Calculations on Pd7InSn2 [I4/mmm] with r2SCAN yield a unscreened plasma energy of free electrons of 5.36 eV, a least unscreened plasma energy over polarisations of 4.94 eV, a plasmonic quality −ε1/ε2 at 633 nm of 0.49, a sunlight absorbed by an opaque piece of 34 %, a daylight through a 10 nm film of 28 % and a width of hyperbolic range of 0.00 eV. With r2SCAN, we obtain for intermetallic Ca₂IrPtZn [Imm2, #44] a unscreened plasma energy of free electrons of 4.20 eV, a least unscreened plasma energy over polarisations of 3.46 eV, a lowest plasmon of 11.14 eV, a plasmonic quality −ε1/ε2 at 633 nm of 0.01, a sunlight absorbed by an opaque piece of 50 % and a daylight through a 10 nm film of 34 %. Calculations on Ni₂ZrGe (nickel zirconium germanide) [Cmcm, #63] with r2SCAN yield a unscreened plasma energy of free electrons of 3.82 eV, a least unscreened plasma energy over polarisations of 2.69 eV, a lowest plasmon of 17.61 eV, a plasmonic quality −ε1/ε2 at 633 nm of 0.05, a sunlight absorbed by an opaque piece of 43 % and a daylight through a 10 nm film of 22 %. Calculations on YMgNi [P-62m] with r2SCAN yield a unscreened plasma energy of free electrons of 3.33 eV, a least unscreened plasma energy over polarisations of 2.78 eV, a lowest plasmon of 12.96 eV, a plasmonic quality −ε1/ε2 at 633 nm of 0.34, a sunlight absorbed by an opaque piece of 35 % and a daylight through a 10 nm film of 25 %. Calculations on Ba4NTe2 [I4/mmm] with r2SCAN+rVV10 yield a unscreened plasma energy of free electrons of 2.45 eV, a least unscreened plasma energy over polarisations of 1.46 eV, a lowest plasmon of 1.36 eV, a width of clear window above plasmon of 0.04 eV, a sunlight absorbed by an opaque piece of 73 % and a daylight through a 10 nm film of 83 %. Calculations on intermetallic ScTiPd₂ [Fm-3m, #225] with r2SCAN yield a unscreened plasma energy of free electrons of 3.79 eV, a least unscreened plasma energy over polarisations of 3.69 eV, a lowest plasmon of 10.92 eV, a plasmonic quality −ε1/ε2 at 633 nm of 1.3, a sunlight absorbed by an opaque piece of 38 % and a daylight through a 10 nm film of 62 %. Calculations on β-Nb₂N [P-31m, #162] with r2SCAN yield a unscreened plasma energy of free electrons of 3.90 eV, a least unscreened plasma energy over polarisations of 3.55 eV, a lowest plasmon of 14.42 eV, a sunlight absorbed by an opaque piece of 44 %, a daylight through a 10 nm film of 18 % and a width of hyperbolic range of 0.00 eV. With r2SCAN, we obtain for La2NiCu2 [C2/m] a unscreened plasma energy of free electrons of 2.94 eV, a least unscreened plasma energy over polarisations of 2.49 eV, a lowest plasmon of 11.36 eV, a plasmonic quality −ε1/ε2 at 633 nm of 0.37, a sunlight absorbed by an opaque piece of 38 % and a daylight through a 10 nm film of 28 %. With r2SCAN, we obtain for intermetallic ScPtZn₄ [P6/mmm, #191] a unscreened plasma energy of free electrons of 4.98 eV, a lowest plasmon of 14.03 eV, a plasmonic quality −ε1/ε2 at 633 nm of 0.50, a sunlight absorbed by an opaque piece of 37 %, a daylight through a 10 nm film of 33 % and a width of hyperbolic range of 0.00 eV. With r2SCAN, we obtain for Ca2ScPd5Zn2 [P4/mbm] a unscreened plasma energy of free electrons of 3.96 eV, a least unscreened plasma energy over polarisations of 3.32 eV, a lowest plasmon of 9.17 eV, a plasmonic quality −ε1/ε2 at 633 nm of 0.53, a sunlight absorbed by an opaque piece of 35 % and a daylight through a 10 nm film of 35 %. Calculations on intermetallic TaPd₉In₂ [P4/mmm, #123] with r2SCAN yield a unscreened plasma energy of free electrons of 3.17 eV, a least unscreened plasma energy over polarisations of 2.40 eV, a plasmonic quality −ε1/ε2 at 633 nm of 0.07, a sunlight absorbed by an opaque piece of 38 %, a daylight through a 10 nm film of 13 % and a width of hyperbolic range of 0.00 eV. With r2SCAN, we obtain for InGa6 [P4/nbm] a unscreened plasma energy of free electrons of 6.11 eV, a least unscreened plasma energy over polarisations of 5.90 eV, a lowest plasmon of 13.26 eV, a plasmonic quality −ε1/ε2 at 633 nm of 1.4, a sunlight absorbed by an opaque piece of 15 % and a daylight through a 10 nm film of 8 %. Calculations on BaNiSb₂ (barium nickel antimonide) [Cmcm, #63] with r2SCAN+rVV10 yield a unscreened plasma energy of free electrons of 3.09 eV, a least unscreened plasma energy over polarisations of 2.10 eV, a lowest plasmon of 12.77 eV, a plasmonic quality −ε1/ε2 at 633 nm of 0.17, a sunlight absorbed by an opaque piece of 47 % and a daylight through a 10 nm film of 36 %. With r2SCAN, we obtain for SrZn₂GaSi (strontium zinc gallium silicide) [Imm2, #44] a unscreened plasma energy of free electrons of 4.62 eV, a least unscreened plasma energy over polarisations of 2.65 eV, a lowest plasmon of 13.11 eV, a sunlight absorbed by an opaque piece of 44 %, a daylight through a 10 nm film of 17 % and a width of hyperbolic range of 0.48 eV. Calculations on DyRhGe2 [Immm] with r2SCAN yield a unscreened plasma energy of free electrons of 3.28 eV, a least unscreened plasma energy over polarisations of 1.94 eV, a lowest plasmon of 17.06 eV, a sunlight absorbed by an opaque piece of 49 %, a daylight through a 10 nm film of 27 % and a width of hyperbolic range of 0.00 eV. Calculations on Zr₂AlAs (zirconium aluminum arsenide) [Amm2, #38] with r2SCAN yield a unscreened plasma energy of free electrons of 2.91 eV, a lowest plasmon of 17.68 eV, a sunlight absorbed by an opaque piece of 47 %, a daylight through a 10 nm film of 29 %, a width of hyperbolic range of 0.00 eV and a mean interband ε2 from 800 to 2500 nm of 37.